{"compound": "CrO(PO4)", "space_group": "P4/n", "method": "Boltzmann equation in r²SCAN+U+rVV10", "remark": "without scattering by spins", "κ_lat along the lowest-conductivity axis (T = 300 K, BTE, r²SCAN+U) [W/(m K)]": 3.87, "κ_L,max/κ_L,min (300 K, r2SCAN+U+vdW)": 4.2, "r2SCAN+U BTE lattice thermal conductivity κ_lat at room temperature, averaged over x, y and z [W/(m K)]": 12.10}